DFT results

When trigonal Ca4Bi2O9 in P-3c1 (300 K) is calculated with DFT (r2SCAN), the phonon thermal conductivity is 5.8 W/m-K, the κL (isotopically pure) is 5.8 W/m-K, the lattice thermal conductivity of a polycrystal with 100 nm grains is 3.3 W/m-K, the lattice thermal diffusivity (D_lat) is 2.5 mm²/s, the volumetric heat capacity at constant volume is 2.33 MJ/(m³ K) and the anharmonic linewidth/frequency (heat-capacity-weighted, %) is 1.8. We ran r²SCAN+U on orthorhombic TlCrO3 in Pnma and found that its convex hull distance ΔE_hull is 50 meV per atom, its density is 9.11 g/cm3 and its formation energy with SOC is -1.589 eV per atom.